First-principles data

cubic SiGe(110) with a cubic V3Sb(110) overlayer; r2SCAN+rVV10; shortest interatomic distance across the interface 2.39 Å; potential step due to the interface dipole -1.15 eV
In2Co3V in P4/mmm; r2SCAN meta-GGA; ρλ along the worst axis 94.6 ×10⁻¹⁶ Ω m²; current spin polarization -19 %
Ti4Sb3 in I-43d; r2SCAN meta-GGA; unscreened plasma energy of the conduction electrons 2.38 eV; energy of the lowest plasmon mode 17.54 eV; total solar absorptance of an opaque surface 48 %; daylight transmission at 10 nm thickness 34 %; average interband ε₂ between 800 and 2500 nm 35
LaAuS2 in Pc; revM06; calculated VBM–CBM gap 4.11 eV